Calculations on Ni13Co16 in I-43m with r²SCAN (remark: metallic, and in good metals electrons carry most of the heat) yield a Pugh's ratio B/G of 3.36, a longitudinal elastic wave velocity (v_l) of 5.70 km s⁻¹, a shear sound velocity of 2.63 km s⁻¹, an average sound speed v_avg of 2.96 km s⁻¹, a θ_Debye of 399 K and a lower limit of lattice thermal conductivity of 1.2 W m⁻¹ K⁻¹.
With PET-OMat-S (machine-learned potential), we obtain for SnFeMnTa in F-43m a Voigt–Reuss–Hill shear modulus of 114.6 GPa, an E_VRH of 292.4 GPa, a second-order elastic constant C11 of 362.7 GPa, a second-order elastic constant C12 of 143.9 GPa, a second-order elastic constant C44 of 118.3 GPa and a Poisson's ratio (Voigt–Reuss–Hill average) of 0.275.
Calculations on hole-type charge carriers in calcite calcium carbonate with HSE06+SOC yield a Seebeck coefficient at 300 K and a carrier concentration of 1e+18 cm⁻³ of 763 μV K⁻¹, a Seebeck coefficient at 300 K and a carrier concentration of 1e+19 cm⁻³ of 565 μV K⁻¹, a Seebeck coefficient at 300 K and a carrier concentration of 1e+20 cm⁻³ of 367 μV K⁻¹ and a Seebeck coefficient at 300 K and a carrier concentration of 1e+21 cm⁻³ of 178 μV K⁻¹.
With HSE06+SOC, we obtain for holes in Ca4AsPO in I4mm a largest ratio of power factor to scattering time at 300 K with a thermopower of at least 100 μV/K in magnitude of 6.1 ×10¹⁰ W/(m K² s).